Computed values

Pb2AgAu2Co3 in Amm2, no. 38 by DFT (r2SCAN) -> cell volume V (Z = 2) 298.4 Å³
BaSn2 in Fd-3m by PBEsol+D3(BJ) -> cell volume V 699.2 Å³, number of formula units Z 8, volume per atom 29.13 Å³
In3YN4 in R-3m, no. 166 by DFT-PBE -> cell volume V (hexagonal axes, 24 atoms) 327.8 Å³, volume per atom 13.66 Å³
ScTaFeGe2 in C2/m by DFT (r2SCAN) -> cell volume V (Z = 4) 313.2 Å³, volume per atom 15.66 Å³
Zn2Ag2MgSr in P-3m1, no. 164 by optB88-vdW -> cell volume V (6 atoms) 130.9 Å³, volume per atom 21.82 Å³
Co2Sc3Si3 in Cmcm, no. 63 by DFT (r2SCAN) -> cell volume V 497.9 Å³, number of formula units Z 4
TmRu3B2 in P6/mmm by DFT-PBE -> cell volume V (Z = 1) 78.54 Å³
MoW2O9 in P-1, no. 2 by r²SCAN+U -> cell volume V 334.3 Å³, number of atoms in the cell 24
AgNCO in Cmcm, no. 63 by r²SCAN+D3(BJ) (remark: doubtful: it relaxed to a cell whose proportions differ from the given one's by over 8%) -> cell volume V (Z = 4) 235.0 Å³
Ga2BP3 in Cc, no. 9 by PET-OMAD-S (machine-learned potential) -> cell volume V 401.0 Å³, number of formula units Z 4
Al2AsSb in P4/nmm, no. 129 by PET-OMat-S (machine-learned potential) -> cell volume V 170.9 Å³, number of formula units Z 2
NbSrF6 in C2, no. 5 by DFT (r2SCAN) -> cell volume V (16 atoms) 273.3 Å³
dicadmium stannate in Pbam, no. 55 by r²SCAN+D3(BJ)-ATM -> cell volume V (14 atoms) 176.3 Å³
ZnAgSc2 in Cmcm, no. 63 by N12 -> cell volume V (16 atoms) 303.4 Å³
InNiY in P-62m, no. 189 by SevenNet-l3i5 (machine-learned potential) -> cell volume V (9 atoms) 183.9 Å³, volume per atom 20.44 Å³
C9H11AlO2Se in P-1, no. 2 by r²SCAN+rVV10 -> cell volume V (Z = 2) 509.8 Å³
Ca2SbF in Pmmn by WC -> cell volume V (Z = 2) 198.1 Å³
SnCd5Se4Te2 in Pmm2, no. 25 by DFT-PBEsol -> cell volume V (Z = 1) 300.0 Å³
ThTe2Cl2 in C2/m by hybrid DFT (HSE06) -> cell volume V 752.0 Å³, number of atoms in the cell 20
Sn3ZrS6Te2 in P3m1, no. 156 by optPBE-vdW -> cell volume V (12 atoms) 315.7 Å³
Ta2K2Se3S in P3m1, no. 156 by hybrid DFT (HSE06) -> cell volume V (8 atoms) 173.6 Å³
MgBa2F6 in P-3m1, no. 164 by r²SCAN+D4 -> cell volume V (Z = 1) 127.6 Å³
sinoite (disilicon dinitride oxide) by revPBE+D3 -> cell volume V 234.6 Å³, number of formula units Z 4
NaInS2 in I-42d by PET-MAD-S 1.6 (machine-learned potential) -> cell volume V (Z = 4) 423.3 Å³